Computed values

With r2SCAN, we obtain for Y<sub>2</sub>ScZr<sub>3</sub>N<sub>6</sub> (C2/m) a formation energy per atom of -2.0 eV atom⁻¹.
With r2SCAN+rVV10, we obtain for the (100) surface of GaAlSe3 (C2/m) a surface energy per unit area of 0.1 J m-2.
With HSE06, we obtain for Sn<sub>3</sub>Ge<sub>3</sub>Si<sub>2</sub> (R3m) a computed energy band gap of 0.0 eV.
Calculations on Ga7Al (Fm-3m) with r2SCAN yield a formation energy per atom of 0.1 eV atom⁻¹.